{"compound": "Zn₃Ca₂Ge", "space_group": "Fmmm, orthorhombic", "method": "r²SCAN", "occupation n_3d per Zn atom": 10, "Zn 3d-band center vs. E_F (occupied states) [eV]": -7.35, "occupation n_4s per Ge atom": 1.8, "Ge 4s-band center vs. E_F (occupied states) [eV]": -8.37, "occupation n_4p per Ge atom": 4.2, "Ge 4p-band center vs. E_F (occupied states) [eV]": -2.20}